{"formula": "Zr2V3Ni", "sg": "R-3m", "xc": "r2SCAN meta-GGA", "⟨V_Bader⟩(Zr) [Å³]": 15.4, "⟨V_Bader⟩(V) [Å³]": 15.4, "⟨V_Bader⟩(Ni) [Å³]": 18.6}
{"formula": "Os3U2Si5", "sg": "C2/c, #15", "xc": "r2SCAN meta-GGA", "⟨V_Bader⟩(U) [Å³]": 19.4, "⟨V_Bader⟩(Os) [Å³]": 21.1, "⟨V_Bader⟩(Si) [Å³]": 12.8}
{"formula": "MoFe2GaN", "sg": "P4/mmm", "xc": "r2SCAN meta-GGA", "⟨V_Bader⟩(Mo) [Å³]": 14.3, "⟨V_Bader⟩(Fe) [Å³]": 11.0, "⟨V_Bader⟩(Ga) [Å³]": 14.8, "⟨V_Bader⟩(N) [Å³]": 8.2}
{"formula": "Bi3SnPt4Sr2", "sg": "P-4m2, #115", "xc": "r2SCAN+rVV10", "⟨V_Bader⟩(Sr) [Å³]": 20.0, "⟨V_Bader⟩(Pt) [Å³]": 27.1, "⟨V_Bader⟩(Sn) [Å³]": 23.0, "⟨V_Bader⟩(Bi) [Å³]": 25.2}
{"formula": "Ca2Ta2O7", "sg": "Cmcm", "xc": "r2SCAN meta-GGA", "⟨V_Bader⟩(Ca) [Å³]": 12.6, "⟨V_Bader⟩(Ta) [Å³]": 9.0, "⟨V_Bader⟩(O) [Å³]": 14.7}
{"formula": "CoCaF4", "sg": "I41/a, #88", "xc": "r2SCAN+U", "⟨V_Bader⟩(Ca) [Å³]": 11.1, "⟨V_Bader⟩(Co) [Å³]": 10.1, "⟨V_Bader⟩(F) [Å³]": 13.5}
{"formula": "BiMnSnO6", "sg": "Pc", "xc": "r2SCAN+U", "⟨V_Bader⟩(Bi) [Å³]": 12.7, "⟨V_Bader⟩(Mn) [Å³]": 7.9, "⟨V_Bader⟩(Sn) [Å³]": 10.0, "⟨V_Bader⟩(O) [Å³]": 13.0}
{"formula": "Ba2MnPuO6", "sg": "Fm-3m", "xc": "r2SCAN+U", "⟨V_Bader⟩(Ba) [Å³]": 21.9, "⟨V_Bader⟩(Mn) [Å³]": 6.9, "⟨V_Bader⟩(Pu) [Å³]": 15.0, "⟨V_Bader⟩(O) [Å³]": 12.7}
{"formula": "Cu5Ni6Ta", "sg": "P2/m, #10", "xc": "r2SCAN meta-GGA", "⟨V_Bader⟩(Ta) [Å³]": 12.5, "⟨V_Bader⟩(Ni) [Å³]": 11.5, "⟨V_Bader⟩(Cu) [Å³]": 11.1}
{"formula": "Y2Ni16Al", "sg": "R3m", "xc": "r2SCAN meta-GGA", "⟨V_Bader⟩(Y) [Å³]": 13.9, "⟨V_Bader⟩(Ni) [Å³]": 12.5, "⟨V_Bader⟩(Al) [Å³]": 6.0}
{"formula": "Co6SrAs4", "sg": "P-6m2, #187", "xc": "r2SCAN meta-GGA", "⟨V_Bader⟩(Sr) [Å³]": 15.2, "⟨V_Bader⟩(Co) [Å³]": 11.6, "⟨V_Bader⟩(As) [Å³]": 17.0}
{"formula": "Ru2MnBa3O9", "sg": "P-3m1, #164", "xc": "r2SCAN+U", "⟨V_Bader⟩(Ba) [Å³]": 20.9, "⟨V_Bader⟩(Mn) [Å³]": 9.0, "⟨V_Bader⟩(Ru) [Å³]": 9.8, "⟨V_Bader⟩(O) [Å³]": 12.0}
{"formula": "ReLiBr6", "sg": "C2/m, #12", "xc": "r2SCAN+rVV10", "⟨V_Bader⟩(Li) [Å³]": 3.8, "⟨V_Bader⟩(Re) [Å³]": 14.2, "⟨V_Bader⟩(Br) [Å³]": 33.1}
{"formula": "SnCu5Pt6", "sg": "Immm, #71", "xc": "r2SCAN meta-GGA", "⟨V_Bader⟩(Pt) [Å³]": 17.4, "⟨V_Bader⟩(Cu) [Å³]": 10.3, "⟨V_Bader⟩(Sn) [Å³]": 13.3}
{"formula": "Ti3Nb", "sg": "Pmmn", "xc": "r2SCAN meta-GGA", "⟨V_Bader⟩(Ti) [Å³]": 14.3, "⟨V_Bader⟩(Nb) [Å³]": 26.7}
{"formula": "CoV2O6", "sg": "C2/c", "xc": "r2SCAN+U", "⟨V_Bader⟩(Co) [Å³]": 9.2, "⟨V_Bader⟩(V) [Å³]": 7.4, "⟨V_Bader⟩(O) [Å³]": 15.7}